NiSb (10-10)/rhombohedral Al2O3 (11-23) stack | r²SCAN+rVV10 | shortest distance across 2.07 Å | interface dipole 0.406 eV
AlB2-type YSi2 (10-10)/SnF3 (100) stack, fit 2 | r²SCAN+rVV10 | shortest distance across 2.27 Å | interface dipole -0.448 eV
NbP (001)/Zn3Mo2O9 (001) stack | r²SCAN+rVV10 | shortest distance across 1.97 Å
hexagonal NbN (10-10)/LiCl (100) stack | r²SCAN+rVV10 | shortest distance across 3.18 Å | interface dipole 0.09 eV
Au (111)/MgB4 (100) stack | r²SCAN+rVV10 | shortest distance across 2.31 Å | interface dipole 1.19 eV
Sr2In2O5 (100)/rhombohedral BaTiO3 (11-20) stack | r²SCAN+rVV10 | shortest distance across 1.91 Å
F-43m GaP(100) on P-4m2 InGaP2(001) [zincblende (100)], fit 3 | r²SCAN+rVV10 | shortest distance across 2.38 Å | interface dipole 0.00 eV
PdGa (111)/Y2SiO5 (10-1) stack | r²SCAN+rVV10 | shortest distance across 1.93 Å | interface dipole 1.02 eV
TbZn (110)/MgAs4 (101) stack | r²SCAN+rVV10 | shortest distance across 2.48 Å | interface dipole -0.450 eV
NbIr (100)/Bi2O2Te (101) stack, fit 3 | r²SCAN+rVV10 | shortest distance across 1.92 Å | interface dipole 0.561 eV
Ni3Ge (100)/TiP2S6 (110) stack | r²SCAN+rVV10 | shortest distance across 2.10 Å | interface dipole -0.78 eV
Ru5Si3 (010)/BiNbO4 (100) stack | r²SCAN+rVV10 | shortest distance across 1.66 Å | interface dipole 0.58 eV
YPt2 (111)/Ge2Sb2Te5 (0001) stack | r²SCAN+rVV10 | shortest distance across 2.57 Å | interface dipole -0.61 eV
AlTi4N3 (0001)/LaInO3 (110) stack | r²SCAN+rVV10 | shortest distance across 2.00 Å | interface dipole 1.08 eV
In (101)/rhombohedral MoS2 (0001) stack | r²SCAN+rVV10 | shortest distance across 3.02 Å | interface dipole -0.77 eV
Ta3B2 (100)/TiPtGe (110) stack | r²SCAN+rVV10 | shortest distance across 2.32 Å | interface dipole -0.18 eV
Ti3O (0001)/GaSb (110) stack, fit 3 | r²SCAN+rVV10 | shortest distance across 2.54 Å | interface dipole 0.693 eV
HfW2 (110)/BeSe (110) stack | r²SCAN+rVV10 | shortest distance across 2.35 Å | interface dipole -1.13 eV
hexagonal La (0001)/LaN (100) stack | r²SCAN+rVV10 | shortest distance across 2.35 Å | interface dipole 1.17 eV
ErAs (100)/ScAuSn (100) stack | r²SCAN+rVV10 | shortest distance across 2.72 Å | interface dipole -0.04 eV
Ge (111)/Si (111) stack | r²SCAN+rVV10 | shortest distance across 2.39 Å
I4/mmm ZrH2(101) on I-42d AgAlTe2(103), fit 4 | r²SCAN+rVV10 | shortest distance across 2.43 Å | interface dipole -0.952 eV
Ni3Si (110)/Mo3Ge (110) stack, fit 2 | r²SCAN+rVV10 | shortest distance across 2.50 Å
Fm-3m ErAs(100) on P63/mmc WS2(0001) | r²SCAN+rVV10 | shortest distance across 3.46 Å | interface dipole -0.11 eV
Co2Si (100)/PbTi3O7 (101) stack | r²SCAN+rVV10 | shortest distance across 1.70 Å | interface dipole -0.00211 eV
Pnma PtSi(011) on I4/mmm Bi2O2Te(112) | r²SCAN+rVV10 | shortest distance across 1.65 Å
Fm-3m Ca(111) on R-3m RbErS2(0001) | r²SCAN+rVV10 | shortest distance across 4.71 Å | interface dipole 1.33 eV
Pd3Sn (100)/BaTe3 (001) stack | r²SCAN+rVV10 | shortest distance across 2.56 Å | interface dipole 0.0256 eV
ErAs (100)/RbLaSe2 (10-14) stack | r²SCAN+rVV10 | shortest distance across 3.00 Å | interface dipole 0.75 eV
I41/amd Sn(110) on P21/m HfSe3(001) | r²SCAN+rVV10 | shortest distance across 2.87 Å | interface dipole -0.502 eV
P63/mmc Hf(10-10) on P21/m Bi2In4S9(100) | r²SCAN+rVV10 | shortest distance across 2.37 Å | interface dipole -1.07 eV
trigonal Si3N4 (10-10)/BaAu2P4 (001) stack | r²SCAN+rVV10 | shortest distance across 1.66 Å